Computed values

According to r2SCAN, IrMgSr3O6 (R-3c, No. 167) has an O c-axis RMS displacement at 298 K of 0.082 Å and a root mean square atomic displacement (O, ⊥ c, 298 K) of 0.085 Å.